r2SCAN+U predicts that K2WCl4 (space group No. 123) has a total spin moment of 0.00 μB/formula unit.
r²SCAN gives K3VAs2 (space group Ibam) a total spin moment of 2.00 μB/formula unit.